{"compound": "Mg2Ir2Sn", "space_group": "Immm", "method": "r2SCAN", "states at the Fermi level [per eV per atom]": 0.42}
{"compound": "GaIn3AlN5", "space_group": "R3m", "system": "-1.5% uniaxial strain along [11-20]", "method": "HSE06", "volume [Å³/atom]": 13.5}